DFT results

Crystal, Symmetry, Functional, Result
Al4AsSb3, P3m1, r2SCAN, cell volume 222.6 Å³; number of formula units Z 1
scandium hafnium titanium nitride (ScHf2TiN4), "P2/m, #10", r2SCAN, cell volume 88.40 Å³; number of formula units Z 1
manganese aluminum boride MAB phase, -, PET-OMat-S (machine-learned potential), cell volume 90.43 Å³; number of atoms in the cell 10
intermetallic Ag3Cu5, "Cm, #8", r2SCAN, cell volume 221.0 Å³; number of atoms in the cell 16